At the r2SCAN+rVV10 level, TlPb2LaS4 in P2/m shows a nearest neighbours (La–S) of 2.88 Å, a nearest neighbours (Pb–S) of 2.92 Å and a nearest neighbours (Tl–S) of 3.05 Å.

At the DFT-r2SCAN level, Mo7 V3 in C2/m, #12 shows a nearest neighbours (V–Mo) of 2.64 Å and a nearest neighbours (Mo–Mo) of 2.67 Å.

At the r2SCAN+rVV10 level, Ag1 Au1 Te2 in C2/m, #12 shows a nearest neighbours (Au–Te) of 2.67 Å and a nearest neighbours (Ag–Te) of 2.78 Å.

At the DFT-r2SCAN level, Ca2 N4 Sr1 W1 in Pbca, #61 shows a nearest neighbours (W–N) of 1.86 Å, a nearest neighbours (Ca–N) of 2.36 Å and a nearest neighbours (Sr–N) of 2.57 Å.

According to r2SCAN+U, CaMnTi8(PO4)12 in R-3 has a nearest neighbours (P–O) of 1.51 Å, a nearest neighbours (Ti–O) of 1.86 Å, a nearest neighbours (Mn–O) of 2.24 Å and a nearest neighbours (Ca–O) of 2.43 Å.

According to r2SCAN+U, Cu3 Fe1 O16 P4 in Pm, #6 has a nearest neighbours (P–O) of 1.50 Å, a nearest neighbours (Cu–O) of 1.80 Å and a nearest neighbours (Fe–O) of 1.92 Å.

At the DFT-r2SCAN level, Ge1 Pd6 Sb1 Sr2 in C2/m, #12 shows a nearest neighbours (Pd–Ge) of 2.47 Å, a nearest neighbours (Pd–Sb) of 2.63 Å and a nearest neighbours (Sr–Pd) of 3.17 Å.

According to DFT-r2SCAN, Cr2 Na3 Ni1 S6 in C2/m, #12 has a nearest neighbours (Ni–S) of 2.29 Å, a nearest neighbours (Cr–S) of 2.41 Å and a nearest neighbours (Na–S) of 2.78 Å.